Computed values

## Fe2CoPt (space group I4/mmm, No. 139)
vdW-DF2 results
cell volume V: 109.6 Å³
number of formula units Z: 2
volume per atom: 13.71 Å³

## InAlPSb (space group Pmm2, No. 25)
PET-OMat-S (machine-learned potential) results
unit cell volume: 89.65 Å³
number of atoms in the cell: 4
volume per atom: 22.41 Å³

## TiO2 (space group C2/m, No. 12)
r2SCAN meta-GGA results
unit cell volume (60 atoms): 775.8 Å³

## double perovskite Sr2AlTaO6 (space group Fm-3m, No. 225)
GAM results
cell volume (Z = 4): 488.2 Å³

## CrNi2P2O8 (space group P21/c, No. 14)
PBE+U results
cell volume V (26 atoms): 301.3 Å³

## Al8Ge (space group I4/mmm, No. 139)
r2SCAN meta-GGA results
unit cell volume (18 atoms): 290.6 Å³
volume per atom: 16.14 Å³

## SnMoSSe3 (space group P3m1, No. 156)
rev-vdW-DF2 results
unit-cell volume: 133.1 Å³
number of atoms in the cell: 6

## NbVO5 (space group Cm)
PET-OMat-S (machine-learned potential) results
volume of the conventional unit cell: 193.0 Å³
number of atoms in the cell: 14

## Mg6CuAl (space group Amm2, No. 38)
HSE06 hybrid DFT results
volume of the unit cell: 320.2 Å³
number of atoms in the cell: 16
volume per atom: 20.01 Å³

## Mg2CdZn2S5 (space group I-4m2)
MS-PBEl results
volume of the conventional unit cell: 448.5 Å³
number of formula units Z: 2

## KAgO (space group P4/nmm)
MACE-MPA-0 (machine-learned potential) results
volume of the unit cell: 108.9 Å³
number of atoms in the cell: 6

## Zn2Sn2AsSb3 (space group C2, No. 5)
PET-OMat-S (machine-learned potential) results
cell volume: 497.7 Å³
number of formula units Z: 2
volume per atom: 31.11 Å³